Simulation summary

formula; space group; method; remark; result
α-GaGeTe; -; vdW-DF-cx; -; net magnetic moment 0.00 μB/formula unit
monoclinic MoSiP; C2/m, No. 12; r2SCAN; -; magnetic moment per formula unit 0.00 μB
monoclinic barium calcium iron selenide (Ba2CaFeSe6); C2/m, No. 12; SOGGA; another spin order may be lower; total spin moment 3.83 μB/formula unit
Ba2PdO3; Immm; HSE06; -; total spin moment 0.00 μB per formula unit
orthorhombic sodium gadolinium titanium oxide (NaGdTiO4); Pbcm, No. 57; r2SCAN; -; total magnetic moment 0.00 μB per formula unit
rhombohedral manganese iridium nitride (Mn3IrN); R-3m, No. 166; PBEsol; not the ground state; magnetic moment per formula unit 8.44 μB
BaSrSmAgO5; Pmc21; r2SCAN; 4f moments left out; total magnetic moment 0.00 μB per formula unit
rhombohedral RbInSiO4; R-3, No. 148; r2SCANh; -; magnetic moment 0.00 μB/formula unit